Simulation summary

Formula & Method & Remark & Calculated band gap excluding tail states [eV] \\
\hline
melt-quenched amorphous gallium-germanium-silicon-selenium-sulfur (7 at.% Ga, 27 at.% Ge, 14 at.% Si, 6.8 at.% Se and 45.2 at.% S) & HSE06 hybrid DFT & a learned potential made the glass & 2.244 \\
amorphous Ge28Si20Te52 & HSE06 hybrid DFT & a learned potential made the glass & 1.487 \\